DFT results

Task: estimate the r2SCAN meta-GGA result for catamarcaite (Cu$_{6}$GeWS$_{8}$).
Answer: computed band gap with spin-orbit coupling 1.15 eV

Task: estimate the r2SCAN+rVV10 result for monoclinic Ca$_{3}$RhBi$_{3}$ (C2/m, monoclinic).
Answer: computed band gap with spin-orbit coupling 0.00 eV

Task: estimate the r2SCAN meta-GGA result for NiRhPdSn (I-4m2).
Answer: computed band gap with spin-orbit coupling 0.00 eV

Q: What does r2SCAN meta-GGA give for cubic Mg$_{6}$Ir$_{7}$Al$_{16}$ (Fm-3m, cubic)?
A: The computed band gap with spin-orbit coupling is 0.00 eV.